First-principles data

* r-boron monosulfide (space group R3̄m): rev-vdW-DF2 unit cell volume (hexagonal axes, Z = 6) 163.9 Å³
* In₄SnSb₂Se (space group C2): PET-OMAD-S (machine-learned potential) unit cell volume (Z = 2) 536.2 Å³
* NiTeO₄ (space group Pnc2): r2SCAN+U unit cell volume 130.0 Å³, number of atoms in the cell 12
* InGaSb2 (space group P3m1): PBEsol unit-cell volume (4 atoms) 125.8 Å³, volume per atom 31.45 Å³
* IrSn₂ (space group Fm3̄m): BLYP unit cell volume 284.4 Å³, number of atoms in the cell 12, volume per atom 23.70 Å³
* BaBi₂O₆ (space group P3̄1m): LDA conventional cell volume 152.7 Å³, number of atoms in the cell 9
* LiTi2Ir3 (space group P4/mmm): SevenNet-l3i5 (machine-learned potential) volume of the unit cell (6 atoms) 86.30 Å³
* Ag₄AuNiSn₂ (space group P4̄m2): PET-OMat-S (machine-learned potential) unit cell volume (Z = 1) 147.1 Å³
* Cu₄Be (space group I4/mmm): r2SCAN cell volume 106.9 Å³, number of formula units Z 2
* Li2CePaTe4 (space group P2/m): r2SCAN+rVV10 volume of the unit cell (8 atoms) 239.0 Å³
* K2TeBr4 (space group I4/mmm): TM cell volume (14 atoms) 477.6 Å³
* In₄PbGe₃Te₄ (space group Pm): r2SCAN+D3(BJ) conventional cell volume (12 atoms) 393.7 Å³
* Al₄SeS₃ (space group Cm): rVV10 volume of the unit cell (16 atoms) 372.0 Å³
* NiW8 (space group I4/mmm): SG4 volume of the unit cell (18 atoms) 275.0 Å³
* Ga₂BiAs (space group I4̄2d): r2SCAN+rVV10 cell volume V (Z = 4) 425.8 Å³
* Al₂Pt (space group P4/mmm): vdW-DF-C09 unit cell volume (Z = 1) 53.50 Å³
* CaRuSi₂ (space group P4/mmm): HSE06 cell volume (4 atoms) 64.38 Å³
* Al₂SnO₅ (space group C2/c): r2SCAN+rVV10 cell volume 1555 Å³, number of atoms in the cell 160, volume per atom 9.720 Å³
* Zn₂GeTe₄ (space group I4̄): HSE06+D3 unit cell volume 397.2 Å³, number of formula units Z 2
* LuY2H6 (space group P4/nmm): r2SCAN unit cell volume (18 atoms) 202.7 Å³, volume per atom 11.26 Å³
* ZrNbMoRu (space group F4̄3m): optB88-vdW unit cell volume (16 atoms) 272.3 Å³
* RbScO₂ (space group R3̄m): r2SCAN cell volume (hexagonal axes) 175.8 Å³, number of atoms in the cell 12
* WCo₃Cu₂ (space group P4/mmm): PBEsol unit-cell volume (6 atoms) 69.20 Å³
* AuPF₄ (space group Cmmm): r2SCAN+D3(BJ) unit cell volume 180.6 Å³, number of atoms in the cell 12